Calculated properties

compound  space group  theory  result
Se3TiZr  C2/m  DFT (r2SCAN)  Fermi-level DOS projected onto Zr 4d orbitals (per eV per Zr atom) 0.52; Fermi-level DOS projected onto Ti 3d orbitals (per eV per Ti atom) 1.22; Fermi-level DOS projected onto Se 4p orbitals (per eV per Se atom) 0.11
Au4Ge3La2Sb  P-4m2  DFT (r2SCAN)  Fermi-level DOS projected onto Sb 5p orbitals (per eV per Sb atom) 0.33
Au3Pd4Sn  I4/mmm  DFT (r2SCAN)  Fermi-level DOS projected onto Pd 4d orbitals (per eV per Pd atom) 0.29; Fermi-level DOS projected onto Au 5d orbitals (per eV per Au atom) 0.13; Fermi-level DOS projected onto Sn 5s orbitals (per eV per Sn atom) 0.055; Fermi-level DOS projected onto Sn 5p orbitals (per eV per Sn atom) 0.53
AgAl2  P3m1  DFT (r2SCAN)  Fermi-level DOS projected onto Ag 4d orbitals (per eV per Ag atom) 0.058; Fermi-level DOS projected onto Al 3p orbitals (per eV per Al atom) 0.23
Ca2Au3Ga  Cm  DFT (r2SCAN)  Fermi-level DOS projected onto Ca 3d orbitals (per eV per Ca atom) 0.38; Fermi-level DOS projected onto Au 5d orbitals (per eV per Au atom) 0.083; Fermi-level DOS projected onto Ga 4s orbitals (per eV per Ga atom) 0.056; Fermi-level DOS projected onto Ga 4p orbitals (per eV per Ga atom) 1.13
HfTa4W  C2/m  DFT (r2SCAN)  Fermi-level DOS projected onto Hf 5d orbitals (per eV per Hf atom) 1.15; Fermi-level DOS projected onto Ta 5d orbitals (per eV per Ta atom) 1.05; Fermi-level DOS projected onto W 5d orbitals (per eV per W atom) 0.59
IrV11  Immm  DFT (r2SCAN)  Fermi-level DOS projected onto V 3d orbitals (per eV per V atom) 1.08; Fermi-level DOS projected onto Ir 5d orbitals (per eV per Ir atom) 0.25
Ag2GeHgO4  Fmm2  DFT (r2SCAN)  Fermi-level DOS projected onto Ag 4d orbitals (per eV per Ag atom) 0.066; Fermi-level DOS projected onto Hg 5d orbitals (per eV per Hg atom) 0.006; Fermi-level DOS projected onto Ge 4s orbitals (per eV per Ge atom) 0.00; Fermi-level DOS projected onto Ge 4p orbitals (per eV per Ge atom) 0.001; Fermi-level DOS projected onto O 2p orbitals (per eV per O atom) 0.035
Mn4Pt15Zr  P4/mmm  DFT (r2SCAN)  Fermi-level DOS projected onto Zr 4d orbitals (per eV per Zr atom) 0.31; Fermi-level DOS projected onto Mn 3d orbitals (per eV per Mn atom) 0.19; Fermi-level DOS projected onto Pt 5d orbitals (per eV per Pt atom) 0.75
Pd3S  Cmcm  DFT (r2SCAN)  Fermi-level DOS projected onto Pd 4d orbitals (per eV per Pd atom) 0.22; Fermi-level DOS projected onto S 3p orbitals (per eV per S atom) 0.19
Mg9Cu2Al3Si7  P-6  DFT (r2SCAN)  Fermi-level DOS projected onto Cu 3d orbitals (per eV per Cu atom) 0.050; Fermi-level DOS projected onto Al 3p orbitals (per eV per Al atom) 0.072; Fermi-level DOS projected onto Si 3p orbitals (per eV per Si atom) 0.29
Ni5SbSc  P4/mmm  DFT (r2SCAN)  Fermi-level DOS projected onto Sc 3d orbitals (per eV per Sc atom) 0.063; Fermi-level DOS projected onto Ni 3d orbitals (per eV per Ni atom) 0.16; Fermi-level DOS projected onto Sb 5s orbitals (per eV per Sb atom) 0.014; Fermi-level DOS projected onto Sb 5p orbitals (per eV per Sb atom) 0.24
Ca3In3RuSn2  P-62m  DFT (r2SCAN)  Fermi-level DOS projected onto Ca 3d orbitals (per eV per Ca atom) 0.39; Fermi-level DOS projected onto Ru 4d orbitals (per eV per Ru atom) 1.16; Fermi-level DOS projected onto In 5s orbitals (per eV per In atom) 0.070; Fermi-level DOS projected onto In 5p orbitals (per eV per In atom) 0.39; Fermi-level DOS projected onto Sn 5s orbitals (per eV per Sn atom) 0.017; Fermi-level DOS projected onto Sn 5p orbitals (per eV per Sn atom) 0.85
CuPd4Pt5  P4/mmm  DFT (r2SCAN)  Fermi-level DOS projected onto Pd 4d orbitals (per eV per Pd atom) 1.45; Fermi-level DOS projected onto Pt 5d orbitals (per eV per Pt atom) 1.49; Fermi-level DOS projected onto Cu 3d orbitals (per eV per Cu atom) 0.51
V5WCr6  Cmmm  DFT (r2SCAN)  Fermi-level DOS projected onto V 3d orbitals (per eV per V atom) 0.88; Fermi-level DOS projected onto W 5d orbitals (per eV per W atom) 0.42; Fermi-level DOS projected onto Cr 3d orbitals (per eV per Cr atom) 0.61
Ba3Cl2Ge  Immm  r2SCAN+rVV10  Fermi-level DOS projected onto Ba 5d orbitals (per eV per Ba atom) 0.17; Fermi-level DOS projected onto Ge 4s orbitals (per eV per Ge atom) 0.001; Fermi-level DOS projected onto Ge 4p orbitals (per eV per Ge atom) 0.38; Fermi-level DOS projected onto Cl 3p orbitals (per eV per Cl atom) 0.003
MgRuSn  I4mm  DFT (r2SCAN)  Fermi-level DOS projected onto Ru 4d orbitals (per eV per Ru atom) 0.19; Fermi-level DOS projected onto Sn 5s orbitals (per eV per Sn atom) 0.015; Fermi-level DOS projected onto Sn 5p orbitals (per eV per Sn atom) 0.050
MnTa2Te6  C2/m  r2SCAN+rVV10  Fermi-level DOS projected onto Mn 3d orbitals (per eV per Mn atom) 0.17; Fermi-level DOS projected onto Ta 5d orbitals (per eV per Ta atom) 0.86; Fermi-level DOS projected onto Te 5s orbitals (per eV per Te atom) 0.010; Fermi-level DOS projected onto Te 5p orbitals (per eV per Te atom) 0.27
Hf2Zr3Si4  P21/c  DFT (r2SCAN)  Fermi-level DOS projected onto Hf 5d orbitals (per eV per Hf atom) 0.70; Fermi-level DOS projected onto Zr 4d orbitals (per eV per Zr atom) 0.71; Fermi-level DOS projected onto Si 3p orbitals (per eV per Si atom) 0.10
In3Sc5Zr  P63/mcm  DFT (r2SCAN)  Fermi-level DOS projected onto Sc 3d orbitals (per eV per Sc atom) 0.99; Fermi-level DOS projected onto Zr 4d orbitals (per eV per Zr atom) 0.45; Fermi-level DOS projected onto In 5s orbitals (per eV per In atom) 0.005; Fermi-level DOS projected onto In 5p orbitals (per eV per In atom) 0.14
IrN2Zr4  Cmcm  DFT (r2SCAN)  Fermi-level DOS projected onto Zr 4d orbitals (per eV per Zr atom) 0.47; Fermi-level DOS projected onto Ir 5d orbitals (per eV per Ir atom) 0.52; Fermi-level DOS projected onto N 2p orbitals (per eV per N atom) 0.072
LaMg2Ni3  P6/mmm  DFT (r2SCAN)  Fermi-level DOS projected onto La 5d orbitals (per eV per La atom) 0.55; Fermi-level DOS projected onto La 4f orbitals (per eV per La atom) 0.042; Fermi-level DOS projected onto Ni 3d orbitals (per eV per Ni atom) 0.26
Al3Ge2NiY3  P-62m  DFT (r2SCAN)  Fermi-level DOS projected onto Y 4d orbitals (per eV per Y atom) 0.59; Fermi-level DOS projected onto Ni 3d orbitals (per eV per Ni atom) 0.77; Fermi-level DOS projected onto Al 3p orbitals (per eV per Al atom) 0.27; Fermi-level DOS projected onto Ge 4s orbitals (per eV per Ge atom) 0.036; Fermi-level DOS projected onto Ge 4p orbitals (per eV per Ge atom) 0.19
Ge2Ni2ScSi  I4/mmm  DFT (r2SCAN)  Fermi-level DOS projected onto Sc 3d orbitals (per eV per Sc atom) 0.72; Fermi-level DOS projected onto Ni 3d orbitals (per eV per Ni atom) 0.48; Fermi-level DOS projected onto Ge 4s orbitals (per eV per Ge atom) 0.039; Fermi-level DOS projected onto Ge 4p orbitals (per eV per Ge atom) 0.19; Fermi-level DOS projected onto Si 3p orbitals (per eV per Si atom) 0.41
BPd6Si2  P-62m  DFT (r2SCAN)  Fermi-level DOS projected onto Pd 4d orbitals (per eV per Pd atom) 0.22; Fermi-level DOS projected onto Si 3p orbitals (per eV per Si atom) 0.36; Fermi-level DOS projected onto B 2p orbitals (per eV per B atom) 0.32
S6SnY3  Cmc21  DFT (r2SCAN)  Fermi-level DOS projected onto Y 4d orbitals (per eV per Y atom) 0.058; Fermi-level DOS projected onto Sn 5s orbitals (per eV per Sn atom) 0.34; Fermi-level DOS projected onto Sn 5p orbitals (per eV per Sn atom) 0.064; Fermi-level DOS projected onto S 3p orbitals (per eV per S atom) 0.095
AgSbSe2  I41/amd  DFT (r2SCAN)  Fermi-level DOS projected onto Ag 4d orbitals (per eV per Ag atom) 0.047; Fermi-level DOS projected onto Sb 5s orbitals (per eV per Sb atom) 0.016; Fermi-level DOS projected onto Sb 5p orbitals (per eV per Sb atom) 0.15; Fermi-level DOS projected onto Se 4p orbitals (per eV per Se atom) 0.088
PdRhZr4  P4/mcc  DFT (r2SCAN)  Fermi-level DOS projected onto Zr 4d orbitals (per eV per Zr atom) 1.34; Fermi-level DOS projected onto Rh 4d orbitals (per eV per Rh atom) 0.47; Fermi-level DOS projected onto Pd 4d orbitals (per eV per Pd atom) 0.16
As5GeSc6  C2/m  DFT (r2SCAN)  Fermi-level DOS projected onto Sc 3d orbitals (per eV per Sc atom) 0.18; Fermi-level DOS projected onto Ge 4s orbitals (per eV per Ge atom) 0.002; Fermi-level DOS projected onto Ge 4p orbitals (per eV per Ge atom) 0.66; Fermi-level DOS projected onto As 4s orbitals (per eV per As atom) 0.002; Fermi-level DOS projected onto As 4p orbitals (per eV per As atom) 0.18
AgAlLa6  I4/mmm  DFT (r2SCAN)  Fermi-level DOS projected onto La 5d orbitals (per eV per La atom) 0.88; Fermi-level DOS projected onto La 4f orbitals (per eV per La atom) 0.10; Fermi-level DOS projected onto Ag 4d orbitals (per eV per Ag atom) 0.079; Fermi-level DOS projected onto Al 3p orbitals (per eV per Al atom) 0.44
NiScSn2  Cmcm  DFT (r2SCAN)  Fermi-level DOS projected onto Sc 3d orbitals (per eV per Sc atom) 0.79; Fermi-level DOS projected onto Ni 3d orbitals (per eV per Ni atom) 0.38; Fermi-level DOS projected onto Sn 5s orbitals (per eV per Sn atom) 0.038; Fermi-level DOS projected onto Sn 5p orbitals (per eV per Sn atom) 0.20
IrPdSr4  C2/c  DFT (r2SCAN)  Fermi-level DOS projected onto Sr 4d orbitals (per eV per Sr atom) 0.46; Fermi-level DOS projected onto Ir 5d orbitals (per eV per Ir atom) 0.22; Fermi-level DOS projected onto Pd 4d orbitals (per eV per Pd atom) 0.088